Simulation summary

Compound; Symmetry; Method; Remark; Result
MgLaMn2Al; I-4m2, #119; DFT-r2SCAN; doubtful: it relaxed to a cell whose proportions differ from the given one's by over 8%; "conventional cell volume 224.3 Å³; number of atoms in the cell 10"
Zn2Pb2SbPAs2; P1, #1; DFT-r2SCAN; -; "conventional cell volume 438.5 Å³; number of atoms in the cell 16"
half-Heusler MgCuSb; F-43m; PET-MAD-S 1.6 (machine-learned potential); -; "conventional cell volume 236.1 Å³; number of formula units Z 4"
Pb3Sn2ZnTe6; C2/m; DFT-PBEsol; -; "conventional cell volume 734.4 Å³; number of formula units Z 2"